Computed values

[HSE] silver indium telluride (AgInTe2) (I-42d), Ho atom occupying an Ag lattice site (remark: further charges may be stable; 4f levels left out): transition level above valence band (+2/+1) = 0.96 eV, transition level below conduction band (+2/+1) = 0.03 eV, transition level above valence band (+1/0) = 0.99 eV, transition level below conduction band (+1/0) = 0.00 eV
[r²SCAN] Ga2AlBP4 (R3m): lowest optical phonon at the zone centre (negative if imaginary) = 73.22 cm⁻¹, mean lattice thermal conductivity at 300 K = 19.58 W/(m K), lattice thermal conductivity across the c axis at 300 K = 21.43 W/(m K), mean lattice thermal conductivity at 300 K with a single isotope of each element = 20.00 W/(m K)
[r²SCAN] Zr2Al3 (Cmmm): volume = 18.5 Å³/atom
[r²SCAN] VCr4Al (P4/mmm): unscreened plasma energy of free electrons = 3.54 eV, least unscreened plasma energy over polarisations = 2.70 eV, lowest plasmon = 16.85 eV, sunlight absorbed by an opaque piece = 48 %, daylight through a 10 nm film = 18 %, width of hyperbolic range = 0.00 eV